Computed values

[r2SCAN+U] BaTi₃(BO₃)₄ (C2, monoclinic): electron density-of-states effective mass = 23 m0, Nc at 300 K = 2.7e+21 cm⁻³, energy separation to the next conduction band of the same spin = 0.00 eV, hole effective mass = 27 m0, hole DOS mass mdh = 17 m0, effective density of states in the valence band at 300 K = 1.8e+21 cm⁻³
[r2SCAN with HSE06 band edges] Ca₆GaN₅ (P6₃/mcm, hexagonal), V_{Ga}, at the allowed chemical potentials that minimize its formation energy: defect formation energy E^f for a mid-gap Fermi level = 1.65 eV
[r²SCAN] La₂ScPd₃Al₄ (P4̄m2, tetragonal): Re(ε) at 633 nm = -7.0, imaginary part of the dielectric function at 633 nm = 13
[r²SCAN] Mo₃S₃I (R3̄, rhombohedral): volume per atom = 20.9 A^3/atom
[GGA-PBEsol] K₃LuTa₂O₈ (P3̄m1, trigonal): B0 = 44 GPa
[r²SCAN] Ba₃PaF₁₀ (Cmcm, orthorhombic): E_hull = 0.0 meV per atom, crystal binding energy relative to isolated atoms = 5.72 eV atom⁻¹, ρ = 5.84 g/cm3, formation energy with SOC = -4.197 eV atom⁻¹
[HSE06 + spin-orbit coupling] Ba₄Bi₂O (P2₁/m, monoclinic), conduction electrons: Seebeck coefficient at 900 K and a carrier concentration of 1e+18 cm⁻³ = -324 uV/K, Seebeck coefficient at 900 K and a carrier concentration of 1e+19 cm⁻³ = -297 uV/K, Seebeck coefficient at 900 K and a carrier concentration of 1e+20 cm⁻³ = -158 uV/K, Seebeck coefficient at 900 K and a carrier concentration of 1e+21 cm⁻³ = -56 uV/K
[r²SCAN] WCr (Imma, orthorhombic): volume per atom = 13.9 A^3/atom
[r²SCAN] CuScS₂ (P3m1, trigonal): electron polaron coupling constant α = 0.900, e⁻ polaron binding energy = 36 meV, electron-polaron mass m_pol = 0.97 m0, Fröhlich α (holes) = 0.759, binding energy E_pol of a hole polaron = 30 meV, polaron mass for holes = 0.77 m0
[r2SCAN+U] NiCoGeO₄ (Imma, orthorhombic), T = 600 K: phononic part of the thermal conductivity for heat flow along the crystallographic a axis = 13 W/mK, lattice thermal conductivity along the b axis = 13 W/mK, phonon thermal conductivity parallel to c = 13 W/mK
[r2SCAN+rVV10] AgHg2InBr4 (P1): E_hull = 97 meV per atom, crystal binding energy relative to isolated atoms = 2.18 eV atom⁻¹, ρ = 6.23 g/cm3, formation energy with SOC = -0.512 eV atom⁻¹
[MS2] Ag7Co2Sn2Sb (P-3m1), at 12 GPa: near-Fermi-level density of states (DOS, window half-width ≈ 0.4 eV) = 0.314 states/eV per atom, DOS spin polarization near EF = -30.90 %, maximum local spin moment = 1.696 Bohr magnetons
[r²SCAN] Sc2Ti4Ge3N3 (C2/c): average Bader volume of Sc = 10.0 Å^3, average Bader volume of Ti = 9.6 Å^3, average Bader volume of Ge = 22.4 Å^3, average Bader volume of N = 12.4 Å^3
[r2SCAN with HSE06 band edges] ordered AlAs₀.₅P₀.₅ (P4̄m2, tetragonal), O_{P}: unpaired electron count at charge +1 = 0.00, unpaired electron count at charge 0 = 1, unpaired electron count at charge -1 = 0.00
[r2SCAN+rVV10] C₆H₄BrNO₂Pb (C2/c, monoclinic): G-modulus = 7.3 GPa, Young's modulus of elasticity = 19.0 GPa, transverse contraction ratio = 0.30, ρ = 3.55 g/cm3, bulk modulus (K) = 14.5 GPa, elastic anisotropy index Aᵁ = 4.4
[HSE] ordered Sn₀.₇₅Ge₀.₂₅O₂ (Immm, orthorhombic), Geᵢ (remark: further charges may be stable): (4+/2+) level relative to the valence band maximum = 1.75 eV, (4+/2+) level's depth below the conduction band minimum = 1.14 eV, (2+/+) level relative to the valence band maximum = 2.81 eV, (2+/+) level's depth below the conduction band minimum = 0.08 eV, (+/0) level relative to the valence band maximum = 2.87 eV, (+/0) level's depth below the conduction band minimum = 0.02 eV
[HSE06+D3] CO2 (Pnma), at 2 GPa: calculated lowest direct band-gap energy E_dir = 8.624 eV
[r2SCAN+rVV10] Bi₂TeSe₂ (R3m, rhombohedral): energy spacing of the two uppermost valence bands = 0.75 eV
[r2SCAN+rVV10] C15H11ClN4 (P-1): E_hull = 283 meV per atom, crystal binding energy relative to isolated atoms = 5.19 eV atom⁻¹, ρ = 1.55 g/cm3
[r²SCAN] NiSb2 (Pnnm): unsigned quadrupole coupling constant (QCC) of Sb = 144 MHz, highest ν_NQR(Sb) = 43.2 MHz
[r²SCAN] ZrNi₂Pt (Cmcm, orthorhombic): Zr 4d projected DOS at the Fermi level (states/eV per Zr atom) = 0.13, Ni 3d projected DOS at the Fermi level (states/eV per Ni atom) = 0.28, Pt 5d projected DOS at the Fermi level (states/eV per Pt atom) = 0.12
[r²SCAN] Ba₂Cu(BO₃)₂ (C2/m, monoclinic): phonon cut-off frequency ν_max = 1371 cm⁻¹, highest Γ-point LO phonon wavenumber = 1371 cm⁻¹, first moment of the normalized phonon density of states = 447 cm⁻¹, Debye temperature from the mean phonon frequency = 857 K, largest phonon band gap = 212 cm⁻¹, ZPE = 83.1 meV per atom
[r²SCAN] YbHg (Pm3̄m, cubic): ħω_p = 4.72 eV, square root of the mean-square Fermi velocity = 4.82 ×10⁵ m/s, ρ·λ = 12.1 ×10⁻¹⁶ Ω m²
[HSE] TlGaSi₇Te₁₂ (P1, triclinic): volume per atom = 46.4 A^3/atom
[r²SCAN] Y₃Mg₃IrCuZn (P6̄, hexagonal): main component Vzz of the EFG tensor at Cu = 0.90 ×10²¹ V/m², (Vxx − Vyy)/Vzz at the Cu site = 0.00, unsigned quadrupole coupling constant (QCC) of Cu = 4.78 MHz, highest ν_NQR(Cu) = 2.39 MHz, main component Vzz of the EFG tensor at Zn = 2.53 ×10²¹ V/m², (Vxx − Vyy)/Vzz at the Zn site = 0.00
[r2SCAN+rVV10] Na₃Y₂TiTe₆ (C2/m, monoclinic): effective electron mass at 3° to the a direction = 0.84 m0, electron mass parallel to the b-axis = 2.2 m0, me* at 3° from the ab-plane normal = 6.2 m0
[r2SCAN shifted to the HSE06 gap] Rb₃BiV₂O₈ (P3̄m1, trigonal): direct optical absorption onset E_onset at 1 μm⁻¹ = 4.65 eV, calculated onset energy in excess of the band gap Eg = 0.05 eV, direct optical absorption onset E_onset at 10 μm⁻¹ = 4.65 eV, optical absorption coefficient for vertical transitions at a wavelength of 589 nm = 0.00 per μm, ideal solar cell efficiency for a 0.5 μm thick absorber with direct absorption only = 0.0 %
[r2SCAN + spin-orbit coupling] CaIr₂B₂ (Fddd, orthorhombic), holes in the valence band (remark: The undoped crystal's own electrons and holes change the coefficient by 10 μV/K or more up to 10²¹ per cm³ at 300 K, up to 10²¹ at 600 K and up to 10²¹ at 900 K, and the second set's often at heavier doping and lower temperature too. Those values hang on the overlap, and on giving electrons and holes the same relaxation time. r2SCAN can close a real gap. HSE06 gives these bands no gap): (PF/τ)_max (300 K) = 3.5 ×10¹⁰ W/(m K² s), (PF/τ)_max (600 K) = 11 ×10¹⁰ W/(m K² s), (PF/τ)_max (900 K) = 19 ×10¹⁰ W/(m K² s)
[r²SCAN] TlP (I4/m, tetragonal), pressure: 1 GPa (remark: without LO-TO splitting): highest Γ-point phonon frequency = 423 cm⁻¹
[HSE06 + spin-orbit coupling] Ag2AsPSe4 (P1), electrons: Seebeck coefficient at 600 K and a carrier concentration of 1e+18 cm⁻³ = -634 uV/K, Seebeck coefficient at 600 K and a carrier concentration of 1e+19 cm⁻³ = -438 uV/K, Seebeck coefficient at 600 K and a carrier concentration of 1e+20 cm⁻³ = -256 uV/K, Seebeck coefficient at 600 K and a carrier concentration of 1e+21 cm⁻³ = -109 uV/K
[r2SCAN+U] VO (Pmmn): E_hull = 0.0 meV per atom, ρ = 5.55 g/cm3 [experimental value: VO (rock-salt, Fm-3m): density = 5.758 g/cm³ (287 K)]
[r²SCAN] K₃Na₃N₂O₈ (Pbcn, orthorhombic): volume per atom = 12.7 A^3/atom